Q: What does r2SCAN give for CaNi2Ga3 in Cmcm?
A: The C44 is 63.7 GPa, the C55 is 49.5 GPa and the C66 is 36.1 GPa.

Task: estimate the r2SCAN+rVV10 result for MoZnO4 in C2/c, No. 15.
Answer: avg. Bader charge (Zn) 1.44 e, avg. Bader charge (Mo) 2.81 e and avg. Bader charge (O) -1.06 e

Task: estimate the r2SCAN result for Cu2TeS3 in Cc, No. 9.
Answer: compression modulus 55 GPa

Task: estimate the r2SCAN+U result for NiMgO3 in R-3, No. 148.
Answer: axial strain ε_a (%) at a volume strain of 1% 0.29 and Δc/c_0 in percent at a ΔV/V_0 of 1% 0.42

Q: What does HSE06 give for ZnBeS2 in P-4m2, No. 115?
A: The calculated electronic band gap is 4.13 eV.

Q: What does r2SCAN+rVV10 give for Pa2PI2 in P-3m1?
A: The transport spin polarization P_t is -80 %.

Q: What does r2SCAN give for AlGa7O12 in P-1, No. 2?
A: The conduction-band Fröhlich electron–phonon coupling constant is 1.30, the electron-polaron binding energy E_b is 100 meV, the conduction-band polaron mass is 0.36 m₀, the hole polaron coupling constant (Froehlich alpha) is 5.15, the hole-polaron binding energy E_b is 420 meV and the average LO phonon energy is 75 meV.

Task: estimate the r2SCAN result for Sn2PdBa3O9 in P-3m1, No. 164.
Answer: K/μ 1.55, compressional wave velocity 6.30 km s⁻¹, transverse elastic wave velocity v_t 3.71 km s⁻¹, average acoustic velocity 4.11 km s⁻¹, characteristic Debye temperature Θ 511 K and glass limit of κ_lat 1.3 W/m·K

Q: What does HSE06 give for GaB3N3As in R3m, No. 160?
A: The mean atomic volume is 9.1 A^3/atom.

Q: What does r2SCAN give for NaCa2Al2(PO4)2(OH)F4·2H2O in P21/m?
A: The isochoric specific heat capacity (298 K) is 0.856 J/g·K.

Task: estimate the r2SCAN result for C18H10Cl2O2S2 in P-1, No. 2 (+1.5% uniaxial strain along [100], other dimensions held).
Answer: electron band mass 5.54 m₀

Q: What does SG4 give for calcium replacing strontium in Al2InMgSr in Imm2, No. 44 (1 in 9) (remark: doubtful: it includes the strain energy of another functional's geometry)?
A: The energy of substitution is 0.22 eV.